Simulation summary

With r2SCAN with HSE06 band edges, we obtain for a vacant tin site in strontium hafnium tin oxide Sr4Hf3SnO12 (P-1) a (0/3−) charge transition level above the VBM of 1.66 eV, a (0/3−) charge transition level below the CBM of 4.27 eV, a (3−/4−) charge transition level above the VBM of 1.87 eV and a (3−/4−) charge transition level below the CBM of 4.06 eV.